Simulation summary

r2SCAN, harmonic predicts that monoclinic ScYSi₂O₇ (P2/c) has a softest optical mode frequency at the Γ point (r2SCAN, negative for an unstable mode) of 101 cm^-1, a highest zone-centre mode frequency from r²SCAN, neglecting LO–TO splitting of 1126 cm^-1, a DFT (r2SCAN) frequency of the lowest-lying period-doubling lattice mode (imaginary taken as negative) of 61 cm^-1, a r²SCAN minimum phonon frequency (negative if imaginary, otherwise set to 0) of 0 cm^-1, a max. phonon freq. (r2SCAN) of 1184 cm^-1 and an avg. phonon freq. (DFT, r2SCAN) of 463 cm^-1.